We ran r2SCAN meta-GGA on Zn5O4S (Pnma) and found that its calculated electronic band gap is 0.0 eV.
When UBi (R-3m) is calculated with r2SCAN+rVV10, the lightness (L*) is 68, the a* value is 0.00, the yellowness (b*) is -1 and the chroma C* is 1.
We ran r2SCAN meta-GGA on DyAl3 (P63/mmc) and found that its room-temperature resistivity is 13 μΩ cm.
When Br<sub>6</sub>CsNpV (P312) is calculated with r2SCAN+U, the average atomic basin volume of cesium from Bader analysis is 40.3 Å³, the average atomic basin volume of neptunium from Bader analysis is 22.3 Å³, the average atomic basin volume of vanadium from Bader analysis is 12.7 Å³ and the average atomic basin volume of bromine from Bader analysis is 40.6 Å³.
When Ba<sub>2</sub>CoCu<sub>2</sub>DyO<sub>7</sub> (Ima2) is calculated with r2SCAN meta-GGA (remark: 4f moments left out), the magnetization M is 0.0 μB/atom.
We ran r2SCAN+rVV10 on single-layer InSe supported on Au(110) and found that its energy per unit area to separate the interface into unrelaxed slabs is 0.660 J/m2, its height of the monolayer above the substrate surface is 2.473 Å, its WF of the contact is 5.004 eV and its VL shift on addition of the two-dimensional layer is -0.587 eV.
We ran r2SCAN+rVV10 on FeH<sub>6</sub>O<sub>6</sub>P<sub>3</sub> (R-3) and found that its per-axis rms displacement of Fe atoms from equilibrium at 0 K is 0.045 Å, its per-axis rms displacement of H atoms from equilibrium at 0 K is 0.137 Å, its per-axis rms displacement of P atoms from equilibrium at 0 K is 0.051 Å and its per-axis rms displacement of O atoms from equilibrium at 0 K is 0.067 Å.
When YBiFe2O6 (R3) is calculated with r2SCAN+U, the G-modulus is 67.4 GPa, the E is 175 GPa, the Poisson's coefficient ν is 0.30, the density is 6.97 g/cm³, the bulk modulus of elasticity is 134 GPa and the universal anisotropy is 0.31.
We ran r2SCAN+rVV10 on Br<sub>12</sub>La<sub>6</sub>OsSr (R-3) and found that its energy above the ground-state hull is 18 meV/atom, its atomisation energy per atom is 4.65 eV atom⁻¹, its density is 4.67 g/cm³ and its ΔH<sub>f</sub> (incl. SOC) is -1.958 eV atom⁻¹.
We ran HSE06 hybrid DFT on CoIn<sub>3</sub>Ni<sub>2</sub> (P-3m1) (remark: doubtful: it includes the strain energy of another functional's geometry) and found that its ΔE<sub>f</sub> is -0.2 eV atom⁻¹.
We ran r2SCAN meta-GGA on Ag<sub>2</sub>Ca<sub>8</sub>Pt (C2/m) and found that its resistivity–mean free path product along the worst axis is 22.5 ×10⁻¹⁶ Ω m².
We ran r2SCAN+rVV10 shifted to the HSE06 gap on C<sub>19</sub>H<sub>12</sub>INO (P2<sub>1</sub>) and found that its n at 589 nm along the indicatrix axis 34° from the crystallographic c axis is 2.03, its refractive index at 589 nm for light polarized along b is 2.06 and its refractive index at 589 nm for light polarized at 25° to a is 2.09.